crystal & symmetry & theory & result \\
\hline
Ta$_{5}$W$_{6}$Mo & Immm & DFT (PBEsol) & unit cell volume 391.6 Å³; number of formula units Z 2; volume per atom 16.32 Å³ \\
Os4PoTe7 & R3 & r2SCAN+rVV10 & unit cell volume (hexagonal axes) 806.4 Å³; number of atoms in the cell 36 \\
Cs2CaZn2Te4 & C2/m & DFT (r2SCAN) & volume of the unit cell (Z = 2) 655.5 Å³; volume per atom 36.42 Å³ \\
Lu4CoGa6Al6 & Im-3m & DFT (PBE) & unit cell volume 608.6 Å³; number of formula units Z 2 \\
Hg4S3Te & Pm & DFT (r2SCAN) & conventional cell volume (8 atoms) 226.0 Å³; volume per atom 28.25 Å³ \\
Li2Ge2S3 & C2/m & PET-MAD-S 1.6 (machine-learned potential) & unit cell volume (Z = 2) 284.9 Å³ \\
CdZnO$_{2}$ & I4$_{1}$/amd & DFT (PBEsol) & unit cell volume 183.7 Å³; number of atoms in the cell 16; volume per atom 11.48 Å³ \\
CO$_{2}$-III & Cmce & r2SCAN+D4 & unit cell volume (12 atoms) 167.9 Å³ \\
Hg$_{2}$Zn$_{3}$STe$_{4}$ & Cm & DFT (PBEsol) & cell volume 573.0 Å³; number of formula units Z 2 \\
CoIr & P4/mmm & optB88-vdW & cell volume V (2 atoms) 25.34 Å³ \\
Hf$_{4}$Sn$_{2}$SiGeO$_{16}$ & Pmmm & DFT (PBE) & cell volume V (24 atoms) 281.1 Å³ \\
YCu$_{8}$Al$_{4}$ & I4/mmm & DFT (r2SCAN) & unit-cell volume 361.9 Å³; number of formula units Z 2 \\